Computed values

Formula & Space group & System & Theory & Remark & Result \\
\hline
Cu2MoSe4 & P-42m, #111 & molybdenum self-interstitial & r2SCAN+rVV10 with HSE06 band edges & - & emission width at 300 K (hole capture at charge 0) 0.17 eV \\
SrMgSb2 & P4/nmm, #129 & - & r2SCAN+rVV10 & - & states at the Fermi level 0.18 per eV per atom \\
Rb2Na3ReO6 & C2/m & - & DFT (r2SCAN) & - & electron density of states mass 3.5 m_e; effective density of conduction states at 300 K 1.7e+20 per cm³; distance to the next conduction band 0.29 eV; hole mass 9.7 m_e; hole density of states mass 16 m_e; effective density of valence states at 300 K 1.6e+21 per cm³ \\
Ba2SrAl2Sn2 & Immm, #71 & - & DFT (r2SCAN) & - & states at the Fermi level per eV per atom of its element (Ba 5d) 0.45; states at the Fermi level per eV per atom of its element (Sr 4d) 0.43; states at the Fermi level per eV per atom of its element (Al 3p) 0.22; states at the Fermi level per eV per atom of its element (Sn 5s) 0.005; states at the Fermi level per eV per atom of its element (Sn 5p) 0.12 \\
CuSnTeO6 & C2/c, #15 & - & DFT (r2SCAN) & - & electron density of states mass 13 m_e; effective density of conduction states at 300 K 1.1e+21 per cm³; distance to the next conduction band of its spin 0.00 eV; hole mass 7.6 m_e; hole density of states mass 6.6 m_e; effective density of valence states at 300 K 4.3e+20 per cm³ \\
RbRhH4 & P-1, #2 & - & r2SCAN + SOC & - & valence spin splitting 0.00 meV; valence spin splitting coefficient α 0.00 eV Å; conduction spin splitting 0.00 meV; conduction spin splitting coefficient α 0.00 eV Å \\
SrCaNi4Sn2 & P-6m2, #187 & 119Sn Mössbauer spectrum & DFT (r2SCAN) & - & isomer shift against CaSnO3 or SnO2 (Sn) 1.54 mm/s; quadrupole splitting (Sn) -1.87 mm/s; field gradient Vzz (Sn) 22.5 ×10²¹ V/m²; field gradient's asymmetry (Sn) 0.00 \\
Sc4RhPd3 & P4/mmm, #123 & - & DFT (r2SCAN) & - & formation energy -0.9 eV per atom \\
Hf2ZnIn & P4/mmm, #123 & - & DFT (r2SCAN) & - & bulk modulus 111 GPa \\
(100)-oriented TaRh2Zn surface & I4/mmm, #139 & 8.1 Å film & hybrid DFT (HSE06) & - & calculated band gap 0.0 eV \\
Mg3Ir4Ga4 & Immm & - & DFT (r2SCAN) & - & formation energy -0.4 eV per atom \\
(10-10)-oriented NbCu2 surface & P6/mmm, #191 & 11.0 Å film & hybrid DFT (HSE06) & - & work function 5.1 eV \\
Y2Pt6CuB & R-3m, #166 & - & DFT (r2SCAN) & - & field gradient Vzz (Y) 3.78 ×10²¹ V/m²; field gradient's asymmetry (Y) 0.00; field gradient Vzz (Cu) -6.44 ×10²¹ V/m²; field gradient's asymmetry (Cu) 0.00; quadrupole coupling size (Cu) 34.3 MHz; highest NQR line (Cu) 17.1 MHz \\
PtPd3Au2 & P4/mmm, #123 & - & hybrid DFT (HSE06) & doubtful: it includes the strain energy of another functional's geometry & formation energy -0.1 eV per atom \\
aluminium tantalate & Pbcn, #60 & - & evGW0 & - & calculated band gap 5.8 eV \\
PrZn2 & Imma, #74 & - & DFT (r2SCAN) & - & highest mode slope 4.9 cm-1/GPa; highest mode Gruneisen parameter 1.50; least Gruneisen parameter of modes from 50 cm-1 0.4; bulk modulus 54 GPa \\
TlSnHF6 & P1, #1 & - & DFT (r2SCAN) & - & hole mass (at 3° from [01−1]) 2.4 m_e; hole mass (at 2° from [011]) 3.8 m_e; hole mass (at 3° from the normal to the bc plane) 17 m_e \\
Ru2SnSi & P4/mmm, #123 & - & DFT (r2SCAN) & - & unscreened plasma energy of free electrons 5.27 eV; least unscreened plasma energy over polarisations 4.45 eV; lowest plasmon 20.68 eV; sunlight absorbed by an opaque piece 45 %; daylight through a 10 nm film 23 %; width of hyperbolic range 0.00 eV \\
Mn7Sb10O18Br8 & P-1 & - & r2SCAN+U+rVV10 & - & barrier to sliding 6.96 meV/Å² \\
C5H5NIBr & P-1, #2 & - & r2SCAN + SOC & - & valence spin splitting 0.00 meV; valence spin splitting coefficient α 0.00 eV Å; conduction spin splitting 0.00 meV; conduction spin splitting coefficient α 0.00 eV Å \\
Sc2Co & I4/mcm & - & DFT (PBEsol) & - & lowest optical phonon at the zone centre (negative if imaginary) 98.32 cm⁻¹ \\
wurtzite gallium(III) nitride & P6_3mc, #186 & phosphorus dopant on a nitrogen site adjacent to a germanium dopant on a gallium site & hybrid DFT (HSE06) & - & binding energy (positive if they attract) (Fermi level at the valence band's top) -0.02 eV; binding energy (positive if they attract) (Fermi level at mid-gap) 0.14 eV; binding energy (positive if they attract) (Fermi level at the conduction band's bottom) 0.14 eV; binding energy (positive if they attract) (between neutral defects) 0.14 eV \\
BaEr2CoO5 & Immm, #71 & - & PBEsol+DMFT at 600 K & 4f levels left out & magnetic ions' share of the states at the poorer edge of the gap by DMFT, taken as 0 if there is no gap or a wide band sets it 1 % \\
LaFeC2 & Cc & - & TASK & - & density of states within about 0.2 eV of the Fermi level 0.523 states/eV per atom; spin polarisation near the Fermi level -38.98 %; largest spin moment on one atom 2.059 μB \\
Zn2RhF8 & C2/m, #12 & - & DFT (r2SCAN) & - & energy above hull 55 meV/atom; cohesive energy 3.54 eV/atom; density 4.87 g/cm³ \\
HfWSSe3 & P3m1 & - & rVV10 & - & lowest optical phonon at the zone centre (negative if imaginary) 18.49 cm⁻¹ \\
CuGaSnTe4 & I-4, #82 & - & HLE17 & - & calculated smallest direct gap 0.687 eV \\
Cd5Be3S7Te & Cm, #8 & -3% uniaxial strain along [010], other dimensions held & hybrid DFT (HSE06) & - & calculated smallest direct gap 2.250 eV; energy relative to the unstrained cell 6.702 meV/atom; uniaxial stress, positive in tension -3.087 GPa \\
CaHfCl6 & P-31c, #163 & - & r2SCAN+rVV10 & - & electron mass (in the ab plane) 4.6 m_e; electron mass (along c) 33 m_e \\
C13H9CdNO4 & C2/c, #15 & - & hybrid DFT (HSE06) & - & calculated least direct gap 4.62 eV; calculated band gap with spin-orbit coupling 4.62 eV \\
YTiSi2O7 & C2 & - & r2SCAN+U & - & shear modulus 66.1 GPa; Young's modulus 174 GPa; Poisson ratio 0.32; density 3.88 g/cm³; hydrostatic bulk modulus 153 GPa; universal anisotropy index 1.1 \\
La3NiGa3Ge2 & P-62m, #189 & - & DFT (r2SCAN) & - & bulk modulus 72 GPa \\